Simulation summary

| Formula | Symmetry | Method | Result |
|---|---|---|---|
| ZnFeTi(PO4)3 | R3c | r2SCAN+U | elastic constant (C11) 256 GPa; elastic constant (C12) 120 GPa; elastic constant (C13) 91.7 GPa; elastic constant (C33) 211 GPa; elastic constant (C44) 43.2 GPa; elastic constant (C14) -2.9 GPa |
| monoclinic Pd₅Ge | C2/m | r²SCAN | elastic constant (C44) 69.8 GPa; elastic constant (C55) 51.2 GPa; elastic constant (C66) 24.9 GPa; elastic constant (C15) 29.0 GPa; elastic constant (C25) 11.4 GPa; elastic constant (C35) -37.8 GPa |
| ScCu | Pnma | r²SCAN | elastic constant (C44) 36.6 GPa; elastic constant (C55) 20.0 GPa; elastic constant (C66) 48.4 GPa |
| orthorhombic In₂Ba₂O₅ | Pmm2 | r²SCAN | elastic constant (C11) 196 GPa; elastic constant (C12) 84.0 GPa; elastic constant (C13) 74.5 GPa; elastic constant (C22) 177 GPa; elastic constant (C23) 76.3 GPa; elastic constant (C33) 144 GPa |
| K2CoF4 | C2/m | r2SCAN+U | elastic constant (C44) 17.1 GPa; elastic constant (C55) 17.3 GPa; elastic constant (C66) 37.2 GPa; elastic constant (C15) 0.1 GPa; elastic constant (C25) -0.1 GPa; elastic constant (C35) -0.2 GPa |
| Mn2(CO3)3 | P-1 | r2SCAN+U | elastic constant (C11) 123 GPa; elastic constant (C12) 27.3 GPa; elastic constant (C13) 27.6 GPa; elastic constant (C22) 38.1 GPa; elastic constant (C23) 27.3 GPa; elastic constant (C33) 38.3 GPa |
| BaCaZn | Cmcm | r2SCAN+rVV10 | elastic constant (C44) 12.5 GPa; elastic constant (C55) 16.2 GPa; elastic constant (C66) 11.7 GPa |
| Na2LiP3O9·4H2O | P-1 | r²SCAN | elastic constant (C11) 74.6 GPa; elastic constant (C12) 19.8 GPa; elastic constant (C13) 19.8 GPa; elastic constant (C22) 50.7 GPa; elastic constant (C23) 17.6 GPa; elastic constant (C33) 51.4 GPa |
| monoclinic Sn₂ZnSe₄ | C2 | r2SCAN+rVV10 | elastic constant (C46) -0.1 GPa |
| CaMoSiO5 | C2/c | r2SCAN+U | elastic constant (C44) 45.4 GPa; elastic constant (C55) 95.4 GPa; elastic constant (C66) 27.7 GPa; elastic constant (C15) 41.9 GPa; elastic constant (C25) 11.2 GPa; elastic constant (C35) -19.5 GPa |
| monoclinic InCuSrTe₃ | P2₁/m | r2SCAN+rVV10 | elastic constant (C44) 20.0 GPa; elastic constant (C55) 22.5 GPa; elastic constant (C66) 28.6 GPa; elastic constant (C15) 2.8 GPa; elastic constant (C25) 1.9 GPa; elastic constant (C35) 2.2 GPa |
| triclinic C₃₅H₂₄N₂O₁₄Rh₂ | P1̄ | r2SCAN+rVV10 | elastic constant (C24) 4.1 GPa; elastic constant (C25) -0.7 GPa; elastic constant (C26) -1.4 GPa; elastic constant (C34) -3.4 GPa; elastic constant (C35) 0.4 GPa; elastic constant (C36) -0.5 GPa |